Calculated properties

## SrCuSF (P4/nmm, #129)
r2SCAN+rVV10 results
bulk modulus B0: 78 GPa

## Ba2Al3Si (P-6m2)
GGA-PBEsol results
bulk modulus B0: 45 GPa

## LaRhSb (lanthanum rhodium antimonide) (I41md, #109)
r2SCAN+rVV10 results
bulk modulus B0: 101 GPa

## MoWFe2Pt4 intermetallic (P4/mmm, #123), SL with (m, n) = (1, 1)
EAM (force field) results
bulk modulus B0: 200 GPa

## Ta3W5 (P4/mmm)
r²SCAN results
bulk modulus B0: 273 GPa

## Hf2MnZn6 intermetallic (P-3m1, #164)
r²SCAN results
bulk modulus B0: 111 GPa

## GaOF (P41212, #92)
r²SCAN results
bulk modulus B0: 94 GPa

## TaRu3 intermetallic (I4/mmm, #139)
GGA-PBEsol results
bulk modulus B0: 304 GPa

## Bi3W2SbO12 (P1, #1)
r²SCAN results
bulk modulus B0: 55 GPa

## Mg2AlSbN4 (Pmn21, #31)
r²SCAN results
bulk modulus B0: 147 GPa

## Ag8ZnGa2 intermetallic (C2/m, #12)
r²SCAN results
bulk modulus B0: 100 GPa

## ordered Mg0.8Zn0.2Se (R3m, #160)
r2SCAN+rVV10 results
bulk modulus B0: 53 GPa